Simulation summary

According to AFQMC on cohesion (against r²SCAN), CaYAlO4 [I4mm] has a cohesive energy correction ΔE_coh from AFQMC of -0.04 eV/atom.